Simulation summary

tetragonal Pt4HfLa2Ge3 (P-4m2, No. 115) | r2SCAN | L*: 71 | color coordinate a*: 3 | b* (CIELAB color): -1 | CIELAB chroma C*: 3
tetragonal Au5AgMg4 (P4/mmm, No. 123) | r2SCAN | L*: 94 | color coordinate a*: 0.00 | b* (CIELAB color): 1 | CIELAB chroma C*: 1
orthorhombic Co2ZrHf3 (Pmc21, No. 26) | r2SCAN | L*: 77 | color coordinate a*: 1 | b* (CIELAB color): -3 | CIELAB chroma C*: 3
tetragonal NiFe2MgC (P4/mmm, No. 123) | r2SCAN | L*: 71 | color coordinate a*: 8 | b* (CIELAB color): 4 | CIELAB chroma C*: 9
tetragonal In2CuNb (P4/mmm, No. 123) | r2SCAN | L*: 73 | color coordinate a*: -1 | b* (CIELAB color): -1 | CIELAB chroma C*: 1
CrMn2B6 (Immm) | r2SCAN | L*: 76 | color coordinate a*: 0.00 | b* (CIELAB color): 2 | CIELAB chroma C*: 2
Ca3Cu4Si4 (Immm) | r2SCAN | L*: 68 | color coordinate a*: 1 | b* (CIELAB color): -5 | CIELAB chroma C*: 5
LaNiPdAl (P-3m1) | r2SCAN | L*: 77 | color coordinate a*: -1 | b* (CIELAB color): 7 | CIELAB chroma C*: 7
orthorhombic GaAu2Ag3 (Pmm2, No. 25) | r2SCAN | L*: 86 | color coordinate a*: 5 | b* (CIELAB color): 3 | CIELAB chroma C*: 6
hexagonal Ru3Co (P-6m2, No. 187) | r2SCAN | L*: 88 | color coordinate a*: 0.00 | b* (CIELAB color): 1 | CIELAB chroma C*: 1
Pd5InSe2 (I4/mmm) | r2SCAN+rVV10 | L*: 82 | color coordinate a*: 2 | b* (CIELAB color): 3 | CIELAB chroma C*: 3
tetragonal SnPd5P (P4/mmm, No. 123) | r2SCAN | L*: 82 | color coordinate a*: -1 | b* (CIELAB color): 5 | CIELAB chroma C*: 5